| crystal | symmetry | case | theory | remark | result |
|---|---|---|---|---|---|
| Li1 Na3 S8 Si2 Zn2 | P-4 | - | r²SCAN | - | net moment 0.00 μB per atom |
| Ag2 Cr2 S6 Ti1 | P-31m | - | r²SCAN | - | rms displacement along one axis at 0 K (Ag) 0.059 Å; rms displacement along one axis at 0 K (Cr) 0.044 Å; rms displacement along one axis at 0 K (Ti) 0.055 Å; rms displacement along one axis at 0 K (S) 0.051 Å |
| Mo1 O6 Te1 Zn1 | P21212 | - | r²SCAN+rVV10 | - | bulk over shear modulus 2.08; longitudinal sound speed 4.59 km/s; transverse sound speed 2.48 km/s; mean sound speed 2.77 km/s; Debye temperature 352 K; minimum lattice thermal conductivity 0.97 W/(m K) |
| As1 Cu3 F12 Tl2 | R-3m | - | r²SCAN+U+rVV10 | - | spin polarisation of current -100 % |
| LiAg2PuO4 | P2/m | - | r²SCAN | - | sizes of spin moments (with spin-orbit coupling, Pu) 2.48 μB |
| (311) Suzuki-type Na6CdCl8 surface | - | - | r²SCAN | - | surface energy 0.36 J/m² |
| Co1 Sn2 Tb1 | P-1 | - | r²SCAN | - | nearest neighbours (Co–Sn) 2.45 Å; nearest neighbours (Tb–Co) 3.18 Å |
| Cu1 Mg1 Y1 Zn1 | F-43m | - | LDA | - | volume 17.6 Å³ per atom |
| vanadyl phosphate | P4/n | interstitial oxygen (O_{i}) | r²SCAN+rVV10 with HSE06 band edges | further charges may be stable | unpaired electrons (charge +2) 2; unpaired electrons (charge 0) 0.00 |
| Ba3 In2 Zn2 | C2/m | - | r²SCAN | - | field gradient Vzz (Zn) 6.34 ×10²¹ V/m²; field gradient's asymmetry (Zn) 0.45; quadrupole coupling size (Zn) 18.7 MHz; highest NQR line (Zn) 5.41 MHz; field gradient Vzz (In) 13.3 ×10²¹ V/m²; field gradient's asymmetry (In) 0.55 |
| tungsten digermanide | P6222 | - | HSE | - | volume 14.9 Å³ per atom |
| SrPd2ZnAl | I-4m2 | - | LDA | - | energy of formation -0.63 eV per atom |
| NiRhGaAl | Pmmm | - | r²SCAN | - | mean Bader charge (Ni) -0.71 e; mean Bader charge (Rh) -1.59 e; mean Bader charge (Ga) 0.33 e; mean Bader charge (Al) 1.97 e |
| Au4 Y3 Zn2 | Amm2 | - | r²SCAN | - | net moment 0.00 μB per atom |
| FeCoNi3 | R3m | (11-20) surface, 6.1 Å film | r²SCAN | - | net moment 1.45 μB per atom |
| P1 Sn2 | Cmcm | - | r²SCAN | - | volume 24.2 Å³ per atom |
| Cl6 Er1 In2 Li1 | P21/c | - | r²SCAN+rVV10 | - | electron density of states mass 1.4 m_e; effective density of conduction states at 300 K 4e+19 per cm³; distance to the next conduction band 0.00 eV; hole mass 1.8 m_e; hole density of states mass 3.4 m_e; effective density of valence states at 300 K 1.6e+20 per cm³ |
| C21H16ClNO | P-1 | - | r²SCAN+rVV10 | - | volume 9.9 Å³ per atom |
| α-UO3 | P-3m1 | - | r²SCAN | - | shear modulus 51 GPa; Young's modulus 141 GPa |
| Ca1 O2 Sr1 | I41/amd | lanthanum substitutional on strontium (LaSr), at the defect's most favorable μ limit | r²SCAN with HSE06 band edges | further charges may be stable | formation energy with Fermi level in mid gap -1.56 eV |
| Li2 Se3 Sn1 | Cc | - | r²SCAN+rVV10 and r²SCAN | signs depend on the cell's orientation | piezoelectric strain coefficient (d11) -3.0 pC/N; piezoelectric strain coefficient (d12) 2.5 pC/N; piezoelectric strain coefficient (d13) 0.2 pC/N; piezoelectric strain coefficient (d15) -8.9 pC/N; piezoelectric strain coefficient (d24) -9.5 pC/N; piezoelectric strain coefficient (d26) -1.1 pC/N |
| Pt1 Sb1 Si1 | Pbca | at a temperature of 600 K | r²SCAN | - | lattice thermal conductivity within one 100 nm grain (a) 5.8 W/(m K); lattice thermal conductivity within one 100 nm grain (b) 4.2 W/(m K); lattice thermal conductivity within one 100 nm grain (c) 3.3 W/(m K) |
| La5 Ru1 Si2 | Pbam | - | r²SCAN | - | permittivity at 633 nm (ε1) 2.4; permittivity at 633 nm (ε2) 20 |
| Ag3 Hf2 In2 | C2/m | - | r²SCAN | - | width of hyperbolic range 0.00 eV; mean interband ε2 from 800 to 2500 nm 38 |